Q: What does DFT (PBE) give for ScF₃ [R3̄c]?
A: The unit cell volume (hexagonal axes, 24 atoms) is 403.7 Å³.

Q: What does DFT (r2SCAN) give for Ba₃Pb₂(BO₃)₃Cl [C222₁]?
A: The conventional cell volume is 1202 Å³ and the number of formula units Z is 4.